First-principles data

## NbSiTa in Fmmm, #69
HISS+SOC results
unit cell volume (Z = 8): 383.1 Å³
volume per atom: 15.96 Å³

## BiNb2O6 in C2/m, #12
r2SCAN results
unit-cell volume: 256.0 Å³
number of atoms in the cell: 18